zinc beryllium oxide Zn3BeO4 in Pmn21, orthorhombic, point defect V_O, site multiplicity 4, Wyckoff letter b, coordinates 0.22, 0.68, 0.6 / DD-RSH-CAM (remark: further charges may be stable) / ε(0/+2) − Ev: 3.25 eV / Ec − ε(0/+2): 1.83 eV
C4H4N6S2 in C2/c, monoclinic / DSH / calculated min. direct gap: 6.377 eV
β-magnesium pyrovanadate, point defect Al_Mg, Wyck. 2i, x/a = 0.01, y/b = 0.29, z/c = 0.08 / r2SCAN with HSE06 band edges (remark: further charges may be stable) / 0–0 transition energy for hole capture starting from charge state 0: 3.20 eV / lattice reorganization energy λ (h⁺ capture, initial q = 0): 0.96 eV / average phonon energy for hole capture in charge state 0: 81 meV / Huang–Rhys factor (lower bound) for hole capture in the 0 charge state: 11.9 / classical hole capture barrier from the configuration coordinate diagram (initial charge 0): 1.31 eV / PL peak position for radiative hole capture by the 0 charge state: 2.24 eV
calcium hafnium nitride CaHfN2 in R-3m, rhombohedral, for T = 300 K / r2SCAN meta-GGA / κL along a in a single 100 nm grain: 12 W/(m·K) / phonon thermal conductivity in the b direction inside one 100 nm grain: 12 W/(m·K) / c-axis lattice thermal conductivity of a single 100 nm grain: 4.4 W/(m·K)
La2Au4InGa3 in P-4m2 / r2SCAN meta-GGA / number of electrons in occupied 4p states per Ga atom: 2.4 / band center ε_4p − EF of occupied Ga states: -2.95 eV
bismuth vanadium oxide Bi4V2O11 in Cm, monoclinic, hole transport / r2SCAN + SOC / thermopower S with 1e+18 carriers/cm³ at room temperature: 664 uV/K / thermopower S with 1e+19 carriers/cm³ at room temperature: 466 uV/K / thermopower S with 1e+20 carriers/cm³ at room temperature: 271 uV/K / thermopower S with 1e+21 carriers/cm³ at room temperature: 106 uV/K
CsSnF3 (cesium tin fluoride) in Pnma, orthorhombic / r2SCAN meta-GGA / mean phonon frequency ⟨ω⟩ for Cs atoms: 60 cm-1 / mean phonon frequency ⟨ω⟩ for Sn atoms: 124 cm-1 / mean phonon frequency ⟨ω⟩ for F atoms: 219 cm-1
α-Al2O3 in R-3c, Cl on O's site next to N on O's site / r2SCAN meta-GGA (remark: the host may rearrange around Cl_O–N_O(-2); at or just beyond a band edge in HSE06) / ε(−2/0) − Ev: 7.43 eV
MgGaAlSe4 in I-4, at 300 K / r2SCAN+rVV10 / κL along a in a single 100 nm grain: 3.6 W/(m·K) / phonon thermal conductivity in the b direction inside one 100 nm grain: 3.6 W/(m·K) / c-axis lattice thermal conductivity of a single 100 nm grain: 5.0 W/(m·K)
2H-tungsten diselenide, point defect Mg_i / r2SCAN+rVV10 with HSE06 band edges (remark: further charges may be stable) / N_unpaired (q = +2): 0.00 / N_unpaired (q = +1): 1 / N_unpaired (q = 0): 0.00
strontium magnesium tin chloride SrMgSnCl6 in P42nm, tetragonal / r2SCAN+rVV10 / mean Sr Bader volume: 18.9 Å3 / mean Mg Bader volume: 5.6 Å3 / mean Sn Bader volume: 22.6 Å3 / mean Cl Bader volume: 34.4 Å3
calcium gallium germanide CaGa3Ge in Cm, monoclinic / r2SCAN meta-GGA / 44 component of the elastic stiffness tensor in Voigt notation: 39.0 GPa / 55 component of the elastic stiffness tensor in Voigt notation: 26.2 GPa / 66 component of the elastic stiffness tensor in Voigt notation: 24.7 GPa / 15 component of the elastic stiffness tensor in Voigt notation: -7.7 GPa / 25 component of the elastic stiffness tensor in Voigt notation: -2.4 GPa / 35 component of the elastic stiffness tensor in Voigt notation: -16.3 GPa